We ran r²SCAN on La2RhIrP2O2 [P-4m2] and found that its real part of the relative permittivity at 633 nm is 9.1 and its imaginary part of the dielectric function at 633 nm is 4.6.
We ran r²SCAN on rhombohedral ScZrPTe [R3m] and found that its real part of the relative permittivity at 633 nm is 3.6 and its imaginary part of the dielectric function at 633 nm is 9.8.
When orthorhombic ZrGa₂ [Imma] is calculated with r²SCAN, the real part of the relative permittivity at 633 nm is 5.7 and the imaginary part of the dielectric function at 633 nm is 24.
We ran r²SCAN on La2Ni3PdSi4 [P-4m2] and found that its real part of the relative permittivity at 633 nm is 0.50 and its imaginary part of the dielectric function at 633 nm is 13.
We ran r²SCAN on hexagonal CaRh₆SiP₃ [P6̄m2] and found that its real part of the relative permittivity at 633 nm is 5.7 and its imaginary part of the dielectric function at 633 nm is 22.
We ran r²SCAN on monoclinic Ti₃Ni₂Rh₂ [C2/m] and found that its real part of the relative permittivity at 633 nm is 5.3 and its imaginary part of the dielectric function at 633 nm is 32.
When tetragonal LaMg₈Pd₄ [I4/mmm] is calculated with r²SCAN, the real part of the relative permittivity at 633 nm is -12 and the imaginary part of the dielectric function at 633 nm is 11.
We ran r²SCAN on tetragonal Cu₃CoS₄ [I4̄2m] and found that its real part of the relative permittivity at 633 nm is -3.4 and its imaginary part of the dielectric function at 633 nm is 8.8.
We ran r2SCAN+rVV10 on Ba3Cu2Sb4 [C2/m] and found that its real part of the relative permittivity at 633 nm is 0.52 and its imaginary part of the dielectric function at 633 nm is 13.
When tetragonal V₂MoRh₃ [P4/mmm] is calculated with r²SCAN, the real part of the relative permittivity at 633 nm is 0.61 and the imaginary part of the dielectric function at 633 nm is 45.
When YMgPd2 [Fm-3m] is calculated with r²SCAN, the real part of the relative permittivity at 633 nm is -4.5 and the imaginary part of the dielectric function at 633 nm is 4.6.
We ran r2SCAN+rVV10 on orthorhombic Ba₂TaAs₃ [Cmcm] and found that its real part of the relative permittivity at 633 nm is 11 and its imaginary part of the dielectric function at 633 nm is 9.0.